orthorhombic ordered Cd0.2Hg0.6Mg0.2Se [Imm2, orthorhombic], at p = 1.5 GPa | r²SCAN (remark: doubtful) | absorption index k at 589 nm 0.527
LaSeCl [F-43m] | GW (G0W0@PBE) | absorption index k at 589 nm 0.000
orthorhombic InS [Pnnm, orthorhombic] | r²SCAN (remark: doubtful) | absorption index k at 589 nm 0.033